First-principles data

Within SOGGA, Ag2 In1 S2 Se1 (Cc) ((001) in-plane biaxial strain of +1%) (remark: doubtful: the average over energy may be far from the value at the Fermi level itself, and can even change the other way) is found to have a mean density of states in a window of roughly ±0.4 eV centred on E_F of 0.483 states/eV per atom.
Within r²SCAN, Al1 C1 N1 Ti3 (P-3m1) is found to have a mean density of states in a window of roughly ±0.4 eV centred on E_F of 0.397 states/eV per atom.